First-principles data

Co₂PtNiAl₂ (P4mm) by HSEsol (remark: doubtful: the cell isn't fully relaxed) -> volume of the unit cell 71.99 Å³, number of formula units Z 1
PbFCl-type bismuth(III) oxybromide by r2SCAN+rVV10 -> volume of the conventional unit cell 125.3 Å³, number of formula units Z 2
BaPbPI (Pmm2) by vdW-DF-cx -> unit cell volume (4 atoms) 185.8 Å³
Sc₃In₃HfSe₈ (R-3m) by DFT-r2SCAN -> cell volume (hexagonal axes, Z = 3) 1204 Å³, volume per atom 26.76 Å³
BaZr₄Tc₃Bi (P4/nmm) by DFT-PBEsol -> unit cell volume (Z = 2) 409.0 Å³
Ti₃Nb₁₃ (Amm2) by DFT-r2SCAN -> unit-cell volume (32 atoms) 571.5 Å³
SiGe (R3m) by rMS-RPBEl -> unit cell volume (hexagonal axes) 517.8 Å³, number of atoms in the cell 24
MnPd4Ni4 (I4/mmm) by DFT-PBEsol -> cell volume (18 atoms) 226.4 Å³
CsCuZnTiSe4 (P2) by HSEsol -> unit-cell volume 245.8 Å³, number of atoms in the cell 8
WNb₃Si₃Ge (Pm) by PET-OMat-S (machine-learned potential) -> unit-cell volume 130.5 Å³, number of atoms in the cell 8
AgCu2Sn4 (R-3m) by DFT-HSE06 -> unit cell volume (hexagonal axes) 453.7 Å³, number of formula units Z 3
GaBAs₂ (R3m) by PET-OMat-S (machine-learned potential) -> cell volume V (hexagonal axes, Z = 3) 224.1 Å³
KTiO₂ (R-3m) by DFT-r2SCAN -> cell volume (hexagonal axes) 151.0 Å³, number of formula units Z 3
stishovite (silicon(IV) oxide) (P4₂/mnm) by PBE+D3(BJ) -> unit-cell volume 47.49 Å³, number of atoms in the cell 6, volume per atom 7.915 Å³
Mg₅Se₂Te₃ (I-4m2) by DFT-HSE06 -> cell volume V 612.0 Å³, number of atoms in the cell 20
CoNi3Pd (P21/m) by DFT-r2SCAN -> unit cell volume 116.0 Å³, number of atoms in the cell 10